crystal & space group & system & method & result \\
\hline
orthorhombic LiGaSi2O6 & C222, #21 & - & r2SCAN & calculated direct gap Eg,dir 5.383 eV \\
tetragonal CoNi8Sn2S2 & I-4m2, #119 & - & r2SCAN & mean atomic volume 13.0 Å³ per atom \\
tetragonal Er2InH2 & I4/mmm, #139 & - & HSE06 & mean atomic volume 16.8 Å³ per atom \\
trigonal ordered ZnSe0.375Te0.625 & P3m1, #156 & point defect Cl(Se) (site 3 of 3), 1 out of 9 & PBEsol & length of lattice vector a 4.195 Å; cell parameter along the c axis 27.30 Å; volumetric strain based on volume per atom 0.799 % \\
orthorhombic AgIn2SbTe2 & Cmc21, #36 & point defect F(Te) & r2SCAN+rVV10 with HSE06 band edges & acceptor ionization energy (-/0) 0.07 eV; (-/0) acceptor level below the conduction band 0.40 eV \\
hexagonal Eu4OBr6 & P63mc, #186 & (11-20) surface, top layer Br (out of EuBr2), then EuBr (out of EuBr2) and Eu2OBr2 & r2SCAN+rVV10 & displacement of surface bromine atoms away from the middle of the slab -0.07 Å \\
hexagonal YPtIn & P-62m, #189 & - & r2SCAN & dimensionless electron–phonon coupling (EPC) strength λ 0.66; partial λ of the lowest three phonon branches relative to λ_tot 21 %; superconducting Tc 2.7 K; anisotropic Tc 3.0 K; McMillan Tc 3.0 K; critical temperature Tc estimated with the Allen–Dynes equation 3.1 K \\
Lu2FeC4 & Ibam & - & r2SCAN & mean atomic volume 12.0 Å³ per atom \\
rhombohedral Sc4Ir2Ga & R-3m, #166 & - & r2SCAN & Fermi-level DOS including spin-orbit effects 0.51 per eV per atom \\
TiSe2 & R-3m & - & r2SCAN+rVV10 & interband contribution to ε2 at 3 eV 5.8; interband contribution to ε2 at 5 eV 8.6 \\
orthorhombic Sr4Ta2O9 & Pbcn, #60 & - & r2SCAN & distance to the convex hull 83 meV per atom; E_coh per atom 6.44 eV atom⁻¹; density 6.19 g/cc; formation energy per atom including spin-orbit coupling -3.191 eV atom⁻¹ \\
Hf2GeN & P63/mmc & - & Eliashberg theory (on r2SCAN's linear response, with PBEsol's spin-orbit correction) & r2SCAN superconducting coherence length in the clean limit, including any spin-orbit correction 310 nm; λ × mean-squared phonon energy from r2SCAN (SOC correction included, if any) 379 meV²; logarithmic average phonon frequency ω_log in r2SCAN, including any spin-orbit correction 15.5 meV \\
Rb2WOF6 & Cm & (10-1) surface & r2SCAN+U+rVV10 & E_surf 0.22 J m-2 \\
orthorhombic YAu2Zn5 & Immm, #71 & - & r2SCAN & heat of formation -0.39 eV atom⁻¹ \\
orthorhombic Cs4Au3As & Pmm2, #25 & - & r2SCAN & real dielectric function ε1(633 nm) 6.6; absorptive part ε2 of the complex permittivity for 633 nm light 8.2 \\
V2Sn3SSe9 & P3m1 & on the lattice of Ta2Sn3SSe9 & PBEsol & mean density of states in a window of roughly ±0.4 eV centred on EF 0.428 states/eV per atom; near-EF spin polarization 67.61 %; largest atomic spin magnetic moment 1.365 Bohr magnetons \\